{"formula": "Ga₅Ni", "sg": "I4/mcm", "xc": "r2SCAN", "interband imaginary permittivity ε″ at 3 eV": 22, "interband imaginary permittivity ε″ at 5 eV": 5.6}
{"formula": "As₄Ca₂Pt₃Rh", "sg": "P4̄m2", "xc": "r2SCAN", "interband imaginary permittivity ε″ at 0.5 eV": 64, "interband imaginary permittivity ε″ at 0.75 eV": 33, "interband imaginary permittivity ε″ at 1 eV": 30, "interband imaginary permittivity ε″ at 1.25 eV": 25, "interband imaginary permittivity ε″ at 1.5 eV": 22, "interband imaginary permittivity ε″ at 2 eV": 11}
{"formula": "Co₃TaTi₂", "sg": "P4/mmm", "xc": "r2SCAN", "interband imaginary permittivity ε″ at 3 eV": 25, "interband imaginary permittivity ε″ at 5 eV": 10}
{"formula": "RhTe", "sg": "P2₁/c", "xc": "r2SCAN", "interband imaginary permittivity ε″ at 0.5 eV": 28, "interband imaginary permittivity ε″ at 0.75 eV": 30, "interband imaginary permittivity ε″ at 1 eV": 31, "interband imaginary permittivity ε″ at 1.25 eV": 31, "interband imaginary permittivity ε″ at 1.5 eV": 27, "interband imaginary permittivity ε″ at 2 eV": 22}
{"formula": "Cu₂Sr₂Zn₁₅", "sg": "R3̄m", "xc": "r2SCAN", "interband imaginary permittivity ε″ at 3 eV": 12, "interband imaginary permittivity ε″ at 5 eV": 4.2}
{"formula": "AuGa₂PtY", "sg": "P4/nmm", "xc": "r2SCAN", "interband imaginary permittivity ε″ at 0.5 eV": 88, "interband imaginary permittivity ε″ at 0.75 eV": 49, "interband imaginary permittivity ε″ at 1 eV": 36, "interband imaginary permittivity ε″ at 1.25 eV": 26, "interband imaginary permittivity ε″ at 1.5 eV": 19, "interband imaginary permittivity ε″ at 2 eV": 11}
{"formula": "AuCaSi", "sg": "C2/m", "xc": "r2SCAN", "interband imaginary permittivity ε″ at 3 eV": 13, "interband imaginary permittivity ε″ at 5 eV": 6.4}
{"formula": "Al₂La₃Si₂", "sg": "C2/m", "xc": "r2SCAN", "interband imaginary permittivity ε″ at 3 eV": 15, "interband imaginary permittivity ε″ at 5 eV": 8.4}
{"formula": "MoNb₆W₂", "sg": "C2/m", "xc": "r2SCAN", "interband imaginary permittivity ε″ at 0.5 eV": 70, "interband imaginary permittivity ε″ at 0.75 eV": 36, "interband imaginary permittivity ε″ at 1 eV": 25, "interband imaginary permittivity ε″ at 1.25 eV": 22, "interband imaginary permittivity ε″ at 1.5 eV": 22, "interband imaginary permittivity ε″ at 2 eV": 24}
{"formula": "LaMgSi", "sg": "P4/nmm", "xc": "r2SCAN", "interband imaginary permittivity ε″ at 0.5 eV": 15, "interband imaginary permittivity ε″ at 0.75 eV": 14, "interband imaginary permittivity ε″ at 1 eV": 14, "interband imaginary permittivity ε″ at 1.25 eV": 15, "interband imaginary permittivity ε″ at 1.5 eV": 15, "interband imaginary permittivity ε″ at 2 eV": 26}
{"formula": "AuMgP", "sg": "P3m1", "xc": "r2SCAN", "interband imaginary permittivity ε″ at 3 eV": 12, "interband imaginary permittivity ε″ at 5 eV": 11}
{"formula": "BaAgIn4", "sg": "Cmcm", "xc": "r2SCAN", "interband imaginary permittivity ε″ at 3 eV": 9.8, "interband imaginary permittivity ε″ at 5 eV": 3.4}
{"formula": "Ca₃Co₄P₄", "sg": "I4̄3m", "xc": "r2SCAN", "interband imaginary permittivity ε″ at 0.5 eV": 14, "interband imaginary permittivity ε″ at 0.75 eV": 22, "interband imaginary permittivity ε″ at 1 eV": 28, "interband imaginary permittivity ε″ at 1.25 eV": 27, "interband imaginary permittivity ε″ at 1.5 eV": 29, "interband imaginary permittivity ε″ at 2 eV": 17}
{"formula": "AlAu₄CaGa₂", "sg": "R3̄m", "xc": "r2SCAN", "interband imaginary permittivity ε″ at 3 eV": 9.3, "interband imaginary permittivity ε″ at 5 eV": 3.9}
{"formula": "La8ZnGa2", "sg": "C2/m", "xc": "r2SCAN", "interband imaginary permittivity ε″ at 3 eV": 10, "interband imaginary permittivity ε″ at 5 eV": 4.8}
{"formula": "Ag₃Ba₂BiSb₄", "sg": "P4̄m2", "xc": "r2SCAN+rVV10", "interband imaginary permittivity ε″ at 0.5 eV": 11, "interband imaginary permittivity ε″ at 0.75 eV": 8.4, "interband imaginary permittivity ε″ at 1 eV": 11, "interband imaginary permittivity ε″ at 1.25 eV": 13, "interband imaginary permittivity ε″ at 1.5 eV": 18, "interband imaginary permittivity ε″ at 2 eV": 19}
{"formula": "BiPd₄", "sg": "Imma", "xc": "r2SCAN", "interband imaginary permittivity ε″ at 3 eV": 13, "interband imaginary permittivity ε″ at 5 eV": 5.9}
{"formula": "IrRh₅S₈", "sg": "F4̄3m", "xc": "r2SCAN", "interband imaginary permittivity ε″ at 3 eV": 10, "interband imaginary permittivity ε″ at 5 eV": 8.2}
{"formula": "CLaMo₂Si₂Y", "sg": "Cm", "xc": "r2SCAN", "interband imaginary permittivity ε″ at 3 eV": 13, "interband imaginary permittivity ε″ at 5 eV": 10}
{"formula": "AgPt2Se4", "sg": "Fd-3m", "xc": "r2SCAN", "interband imaginary permittivity ε″ at 0.5 eV": 26, "interband imaginary permittivity ε″ at 0.75 eV": 8.6, "interband imaginary permittivity ε″ at 1 eV": 6.6, "interband imaginary permittivity ε″ at 1.25 eV": 3.7, "interband imaginary permittivity ε″ at 1.5 eV": 7.7, "interband imaginary permittivity ε″ at 2 eV": 13}
{"formula": "Al₅Ir₆Zr", "sg": "Cmmm", "xc": "r2SCAN", "interband imaginary permittivity ε″ at 0.5 eV": 55, "interband imaginary permittivity ε″ at 0.75 eV": 41, "interband imaginary permittivity ε″ at 1 eV": 20, "interband imaginary permittivity ε″ at 1.25 eV": 14, "interband imaginary permittivity ε″ at 1.5 eV": 14, "interband imaginary permittivity ε″ at 2 eV": 13}
{"formula": "CuNb₂Pt₉", "sg": "P4/mmm", "xc": "r2SCAN", "interband imaginary permittivity ε″ at 0.5 eV": 36, "interband imaginary permittivity ε″ at 0.75 eV": 43, "interband imaginary permittivity ε″ at 1 eV": 56, "interband imaginary permittivity ε″ at 1.25 eV": 53, "interband imaginary permittivity ε″ at 1.5 eV": 47, "interband imaginary permittivity ε″ at 2 eV": 45}
{"formula": "Au₆Pt₆Sr", "sg": "Immm", "xc": "r2SCAN", "interband imaginary permittivity ε″ at 0.5 eV": 103, "interband imaginary permittivity ε″ at 0.75 eV": 51, "interband imaginary permittivity ε″ at 1 eV": 31, "interband imaginary permittivity ε″ at 1.25 eV": 34, "interband imaginary permittivity ε″ at 1.5 eV": 24, "interband imaginary permittivity ε″ at 2 eV": 16}
{"formula": "Ca₂Cu₃Ga₄Ru", "sg": "P4̄m2", "xc": "r2SCAN", "interband imaginary permittivity ε″ at 0.5 eV": 51, "interband imaginary permittivity ε″ at 0.75 eV": 47, "interband imaginary permittivity ε″ at 1 eV": 54, "interband imaginary permittivity ε″ at 1.25 eV": 34, "interband imaginary permittivity ε″ at 1.5 eV": 26, "interband imaginary permittivity ε″ at 2 eV": 18}
{"formula": "Mg₅Pd₆Sn", "sg": "Cmmm", "xc": "r2SCAN", "interband imaginary permittivity ε″ at 3 eV": 7.2, "interband imaginary permittivity ε″ at 5 eV": 4.9}
{"formula": "SiZn₂Zr", "sg": "P4/mmm", "xc": "r2SCAN", "interband imaginary permittivity ε″ at 0.5 eV": 23, "interband imaginary permittivity ε″ at 0.75 eV": 21, "interband imaginary permittivity ε″ at 1 eV": 16, "interband imaginary permittivity ε″ at 1.25 eV": 13, "interband imaginary permittivity ε″ at 1.5 eV": 11, "interband imaginary permittivity ε″ at 2 eV": 19}
{"formula": "IrPt₂Zr", "sg": "P4/mmm", "xc": "r2SCAN", "interband imaginary permittivity ε″ at 3 eV": 31, "interband imaginary permittivity ε″ at 5 eV": 11}
{"formula": "Nb₂O₇Rb₂Yb", "sg": "I4/mmm", "xc": "r2SCAN", "interband imaginary permittivity ε″ at 3 eV": 0.14, "interband imaginary permittivity ε″ at 5 eV": 3.8}
{"formula": "AlPd₃Zr₂", "sg": "P6₃/mmc", "xc": "r2SCAN", "interband imaginary permittivity ε″ at 0.5 eV": 96, "interband imaginary permittivity ε″ at 0.75 eV": 66, "interband imaginary permittivity ε″ at 1 eV": 47, "interband imaginary permittivity ε″ at 1.25 eV": 36, "interband imaginary permittivity ε″ at 1.5 eV": 29, "interband imaginary permittivity ε″ at 2 eV": 19}
{"formula": "Sc12Pt6Bi", "sg": "Im-3", "xc": "r2SCAN", "interband imaginary permittivity ε″ at 0.5 eV": 36, "interband imaginary permittivity ε″ at 0.75 eV": 44, "interband imaginary permittivity ε″ at 1 eV": 32, "interband imaginary permittivity ε″ at 1.25 eV": 29, "interband imaginary permittivity ε″ at 1.5 eV": 30, "interband imaginary permittivity ε″ at 2 eV": 17}
{"formula": "AuCaGa₂Zn", "sg": "Imm2", "xc": "r2SCAN", "interband imaginary permittivity ε″ at 0.5 eV": 35, "interband imaginary permittivity ε″ at 0.75 eV": 21, "interband imaginary permittivity ε″ at 1 eV": 19, "interband imaginary permittivity ε″ at 1.25 eV": 18, "interband imaginary permittivity ε″ at 1.5 eV": 17, "interband imaginary permittivity ε″ at 2 eV": 25}
{"formula": "V2CSb", "sg": "R-3m", "xc": "r2SCAN", "interband imaginary permittivity ε″ at 0.5 eV": 62, "interband imaginary permittivity ε″ at 0.75 eV": 63, "interband imaginary permittivity ε″ at 1 eV": 44, "interband imaginary permittivity ε″ at 1.25 eV": 39, "interband imaginary permittivity ε″ at 1.5 eV": 41, "interband imaginary permittivity ε″ at 2 eV": 22}